DFT results

At the r2SCAN+SOC level, Sr<sub>2</sub>ZnHfS<sub>5</sub> in Cmc2<sub>1</sub> shows an undoped electrical conductivity over relaxation time at 900 K of 0.0017 ×10¹⁸ per Ω m s.